Computed values

formula; symmetry; case; method; result
NiPd5In2; P4/mmm; double counting: fixed, kelvin: 600; PBEsol+DMFT at 600 K with a fixed double counting; magnetic ions' share of the states at the poorer edge of the gap by DMFT, taken as 0 if there is no gap or a wide band sets it 0.00 %
Co2Be; Pnma; -; PBEsol+DMFT at 600 K with a fixed double counting; magnetic ions' share of the states at the poorer edge of the gap by DMFT, taken as 0 if there is no gap or a wide band sets it 0.00 %
Mn2CoSn; Imm2; -; PBEsol+DMFT at 600 K with a fixed double counting; "magnetic ions' share of the states at the poorer edge of the gap by DMFT, taken as 0 if there is no gap or a wide band sets it 0.00 %; mean lasting moment of the Mn atoms by DMFT 3.32 μB"
Hf9W4As; P6_3/mmc; -; PBEsol+DMFT at 600 K with a fixed double counting; magnetic ions' share of the states at the poorer edge of the gap by DMFT, taken as 0 if there is no gap or a wide band sets it 0.00 %
Ti4Nb2Mn6Ge; R-3m; double counting: fixed, bands: r2scan, kelvin: 600; r2SCAN+DMFT at 600 K with a fixed double counting; magnetic ions' share of the states at the poorer edge of the gap by DMFT, taken as 0 if there is no gap or a wide band sets it 0.00 %
Mg2V2Rh5Al; R-3m; double counting: fixed, bands: r2scan, kelvin: 600; r2SCAN+DMFT at 600 K with a fixed double counting; magnetic ions' share of the states at the poorer edge of the gap by DMFT, taken as 0 if there is no gap or a wide band sets it 0.00 %
Lu2IrGe2; C2/m; -; PBEsol+DMFT at 600 K with a fixed double counting; magnetic ions' share of the states at the poorer edge of the gap by DMFT, taken as 0 if there is no gap or a wide band sets it 0.00 %
YNb2Al4; I4/mmm; -; r2SCAN+DMFT at 600 K with a fixed double counting; magnetic ions' share of the states at the poorer edge of the gap by DMFT, taken as 0 if there is no gap or a wide band sets it 0.00 %